Calculated properties

CuHg2InS4 (#31), Mg_Cu defect, at the allowed chemical potentials that minimize its formation energy
functional: r2SCAN with HSE06 band edges
formation energy at the VBM for charge state +1: -0.52 eV
formation energy at the VBM for charge state 0: 0.20 eV

Sr2CaP2 (#72), Ca_i defect, at the allowed chemical potentials that minimize its formation energy
functional: r2SCAN+rVV10 with HSE06 band edges
remark: further charges may be stable
formation energy at the VBM for charge state +2: -0.64 eV
formation energy at the VBM for charge state +1: 1.14 eV
formation energy at the VBM for charge state 0: 2.98 eV

Ag2CuPSe4 (I-4), Ag vacancy, site 2c at 0 0.5 0.25, in the growth that favours it most
functional: r2SCAN with HSE06 band edges
formation energy at the VBM for charge state 0: 0.46 eV
formation energy at the VBM for charge state -1: 0.52 eV

B-Ta2O5 (C2/c), interstitial Mg, in the growth that favours it most
functional: r2SCAN with HSE06 band edges
remark: further charges may be stable
formation energy at the VBM for charge state +2: -7.02 eV

8H-SiC, P_Si defect, Wyckoff 2b, x = 1/3, y = 2/3, z = 0.38, at the chemical potential limit most favourable to the defect
functional: r2SCAN with HSE06 band edges
remark: further charges may be stable
formation energy at the VBM for charge state +1: -1.42 eV
formation energy at the VBM for charge state 0: 1.18 eV

ZnGa4As4S (#160), v_Zn defect, at the allowed chemical potentials that minimize its formation energy
functional: r2SCAN with HSE06 band edges
formation energy at the VBM for charge state 0: 1.63 eV
formation energy at the VBM for charge state -1: 1.66 eV
formation energy at the VBM for charge state -2: 1.81 eV

Ag2MgSiS4 (#82), F_S defect, at the allowed chemical potentials that minimize its formation energy
functional: r2SCAN with HSE06 band edges
formation energy at the VBM for charge state +1: 0.27 eV
formation energy at the VBM for charge state -1: 4.44 eV

alpha-PbO2-type MgF2, H_i defect, at the allowed chemical potentials that minimize its formation energy
functional: r2SCAN with HSE06 band edges
formation energy at the VBM for charge state +1: -3.34 eV
formation energy at the VBM for charge state 0: 3.79 eV
formation energy at the VBM for charge state -1: 10.69 eV

Ga2SiS (#122), S_i defect, at the allowed chemical potentials that minimize its formation energy
functional: r2SCAN with HSE06 band edges
remark: further charges may be stable
formation energy at the VBM for charge state 0: 2.43 eV
formation energy at the VBM for charge state -1: 4.31 eV
formation energy at the VBM for charge state -2: 6.07 eV

AgHg2GaS4 (#121), Sr_Ag defect, at the allowed chemical potentials that minimize its formation energy
functional: r2SCAN with HSE06 band edges
formation energy at the VBM for charge state +1: -0.04 eV
formation energy at the VBM for charge state 0: 1.14 eV

TmAgSe2 (P212121), Sr on Ag's site, in the growth that favours it most
functional: r2SCAN with HSE06 band edges
formation energy at the VBM for charge state +1: 0.61 eV
formation energy at the VBM for charge state 0: 2.62 eV

HfS2 (#227), v_S defect, at the allowed chemical potentials that minimize its formation energy
functional: r2SCAN with HSE06 band edges
remark: further charges may be stable
formation energy at the VBM for charge state +2: -1.57 eV
formation energy at the VBM for charge state +1: -0.16 eV
formation energy at the VBM for charge state 0: 1.27 eV

K3PaSn2S6 (#12), v_Sn defect, at the allowed chemical potentials that minimize its formation energy
functional: r2SCAN+rVV10 with HSE06 band edges
formation energy at the VBM for charge state 0: 1.33 eV
formation energy at the VBM for charge state -2: 2.10 eV

Nb2O2(SO4)3 (#33), v_O defect, lattice site 4a (0.12 0.65 0.23), growth environment most favourable for its incorporation
functional: r2SCAN with HSE06 band edges
formation energy at the VBM for charge state +2: -3.63 eV
formation energy at the VBM for charge state +1: -1.04 eV
formation energy at the VBM for charge state 0: 2.59 eV

LaCuS2 (#14), S_i defect, at the allowed chemical potentials that minimize its formation energy
functional: r2SCAN with HSE06 band edges
remark: further charges may be stable
formation energy at the VBM for charge state +2: 1.94 eV
formation energy at the VBM for charge state +1: 1.48 eV
formation energy at the VBM for charge state 0: 1.23 eV
formation energy at the VBM for charge state -2: 4.59 eV

chalcopyrite BeSnP2, C_P defect, at the allowed chemical potentials that minimize its formation energy
functional: r2SCAN with HSE06 band edges
formation energy at the VBM for charge state 0: 3.02 eV
formation energy at the VBM for charge state -1: 3.07 eV

ZnSO4 (#62), Li_i defect, at the allowed chemical potentials that minimize its formation energy
functional: r2SCAN with HSE06 band edges
remark: further charges may be stable; By its imaginary polar vibration the perfect crystal would distort at 0 K, and these numbers are for the undistorted form
formation energy at the VBM for charge state +1: -2.64 eV

Hg2ZnS3 (#36), Hg_Zn defect, at the allowed chemical potentials that minimize its formation energy
functional: r2SCAN with HSE06 band edges
remark: further charges may be stable
formation energy at the VBM for charge state +2: 0.04 eV
formation energy at the VBM for charge state 0: 0.22 eV

zinc-blende InP (F-43m), Ca on In's site, in the growth that favours it most
functional: r2SCAN+rVV10 with HSE06 band edges
formation energy at the VBM for charge state +1: 3.09 eV
formation energy at the VBM for charge state 0: 2.36 eV
formation energy at the VBM for charge state -1: 2.45 eV

brannerite-type CdV2O6, Va_O defect, 4i site at (0.33, 0, 0.87), under the growth conditions most favorable for the defect
functional: r2SCAN with HSE06 band edges
remark: further charges may be stable
formation energy at the VBM for charge state +2: -3.49 eV
formation energy at the VBM for charge state +1: -1.28 eV

T2-MgAl2C2 (#164), v_Mg defect, at the allowed chemical potentials that minimize its formation energy
functional: r2SCAN with HSE06 band edges
remark: further charges may be stable
formation energy at the VBM for charge state +2: 4.80 eV
formation energy at the VBM for charge state 0: 4.23 eV
formation energy at the VBM for charge state -1: 4.25 eV
formation energy at the VBM for charge state -2: 4.35 eV

ScSbSe3 (R3m), F on Se's site, site 3a at 0 0 0.38, in the growth that favours it most
functional: r2SCAN+rVV10 with HSE06 band edges
formation energy at the VBM for charge state +1: 0.66 eV
formation energy at the VBM for charge state -1: 2.16 eV

Sr2CaMoO6 (#14), Mo_Ca defect, at the allowed chemical potentials that minimize its formation energy
functional: r2SCAN with HSE06 band edges
remark: further charges may be stable
formation energy at the VBM for charge state +4: -13.11 eV
formation energy at the VBM for charge state +3: -10.24 eV

MgHgSe2 (#156), F_Se defect, Wyckoff 1b, x = 1/3, y = 2/3, z = 0.11, at the chemical potential limit most favourable to the defect
functional: r2SCAN+rVV10 with HSE06 band edges
remark: further charges may be stable
formation energy at the VBM for charge state +1: 0.79 eV
formation energy at the VBM for charge state -1: 2.89 eV

HgCdTe2 (#31), Te_Hg defect, at the allowed chemical potentials that minimize its formation energy
functional: r2SCAN+rVV10 with HSE06 band edges
formation energy at the VBM for charge state +2: 1.04 eV
formation energy at the VBM for charge state +1: 1.05 eV
formation energy at the VBM for charge state 0: 1.19 eV
formation energy at the VBM for charge state -1: 2.20 eV
formation energy at the VBM for charge state -2: 3.06 eV

CuZnGaSe3 (Cm), Ga vacancy, in the growth that favours it most
functional: r2SCAN with HSE06 band edges
remark: further charges may be stable
formation energy at the VBM for charge state -2: 2.29 eV
formation energy at the VBM for charge state -3: 3.46 eV

CuMgVO4 (Cmcm), interstitial H, in the growth that favours it most
functional: r2SCAN with HSE06 band edges
formation energy at the VBM for charge state +1: -0.01 eV
formation energy at the VBM for charge state -1: 4.36 eV

CuAu-I InAlAs2, Al_In defect, at the allowed chemical potentials that minimize its formation energy
functional: r2SCAN+rVV10 with HSE06 band edges
formation energy at the VBM for charge state 0: 0.00 eV

Li2Ti6O13 (#12), F_O defect, 4i site at (0.16, 0, 0.9), under the growth conditions most favorable for the defect
functional: r2SCAN with HSE06 band edges
remark: further charges may be stable
formation energy at the VBM for charge state +1: -3.20 eV
formation energy at the VBM for charge state 0: 0.67 eV

LaSbO4 (#14), Si_Sb defect, at the allowed chemical potentials that minimize its formation energy
functional: r2SCAN with HSE06 band edges
remark: further charges may be stable
formation energy at the VBM for charge state 0: 2.65 eV
formation energy at the VBM for charge state -1: 4.24 eV

Rb3Tl2I5 (#12), Pb_Tl defect, at the allowed chemical potentials that minimize its formation energy
functional: r2SCAN+rVV10 with HSE06 band edges
formation energy at the VBM for charge state +1: -1.59 eV
formation energy at the VBM for charge state 0: 1.29 eV
formation energy at the VBM for charge state -1: 4.23 eV
formation energy at the VBM for charge state -2: 7.87 eV
formation energy at the VBM for charge state -3: 11.95 eV

alpha-Tb2S3, Li_i defect, at the allowed chemical potentials that minimize its formation energy
functional: r2SCAN with HSE06 band edges
remark: Its formation energy is below zero at every Fermi level, so either the crystal takes up this defect in bulk, or a competing phase that would limit it isn't listed
formation energy at the VBM for charge state +1: -1.44 eV
formation energy at the VBM for charge state 0: -0.13 eV